First-principles data

| compound | symmetry | case | method | result |
|---|---|---|---|---|
| monoclinic C2O6V | P21/c, No. 14 | for T = 600 K | r2SCAN+U | median speed of heat-carrying phonons along the highest-κ direction 2.9 km s⁻¹; median lifetime of phonons carrying heat along the best-conducting direction 1.2 ps |
| Sr2CoO2Cl2 | I4/mmm | at 600 K | r2SCAN+U | median speed of heat-carrying phonons along the highest-κ direction 2.7 km s⁻¹; median lifetime of phonons carrying heat along the best-conducting direction 2.5 ps |
| triclinic BSe3Sn | P1, No. 1 | for T = 300 K | r2SCAN+rVV10 | median speed of heat-carrying phonons along the lowest-κ direction 1.1 km s⁻¹; median τ of heat-carrying phonons along the direction of lowest κ 18 ps |
| hexagonal BaO9Si4 | P-6c2, No. 188 | for T = 300 K | r2SCAN | median speed of heat-carrying phonons along the highest-κ direction 2.6 km s⁻¹; median lifetime of phonons carrying heat along the best-conducting direction 2.3 ps |
| orthorhombic CsS4SiSm | P212121, No. 19 | for T = 300 K | r2SCAN+rVV10 | median speed of heat-carrying phonons along the lowest-κ direction 1.1 km s⁻¹; median τ of heat-carrying phonons along the direction of lowest κ 14 ps |
| suredaite (PbS3Sn) | - | for T = 300 K | r2SCAN+rVV10 | median speed of heat-carrying phonons along the highest-κ direction 1.4 km s⁻¹; median lifetime of phonons carrying heat along the best-conducting direction 9.2 ps |
| monoclinic Cr2MnS4 | C2/m, No. 12 | for T = 600 K | r2SCAN | median speed of heat-carrying phonons along the lowest-κ direction 2.2 km s⁻¹; median τ of heat-carrying phonons along the direction of lowest κ 5.2 ps |
| trigonal CoO2Se2Sr2Zn | P3m1, No. 156 | for T = 600 K | r2SCAN | median speed of heat-carrying phonons along the lowest-κ direction 1.9 km s⁻¹; median τ of heat-carrying phonons along the direction of lowest κ 6.1 ps |
| orthorhombic AsCuTe3 | Cmc21, No. 36 | for T = 300 K | r2SCAN+rVV10 | median speed of heat-carrying phonons along the lowest-κ direction 1.1 km s⁻¹; median τ of heat-carrying phonons along the direction of lowest κ 7.2 ps |
| monoclinic NaZn(CO3)(OH) | Pc, No. 7 | for T = 300 K | r2SCAN | median speed of heat-carrying phonons along the lowest-κ direction 1.5 km s⁻¹ |
| orthorhombic ordered Hg0.5Zn0.5Se | Pmn21, No. 31 | for T = 300 K | r2SCAN+rVV10 | median speed of heat-carrying phonons along the lowest-κ direction 0.96 km s⁻¹; median τ of heat-carrying phonons along the direction of lowest κ 4.1 ps |
| triclinic BaNiO7P2 | P-1, No. 2 | for T = 300 K | r2SCAN+U | median speed of heat-carrying phonons along the lowest-κ direction 1.6 km s⁻¹; median τ of heat-carrying phonons along the direction of lowest κ 11 ps |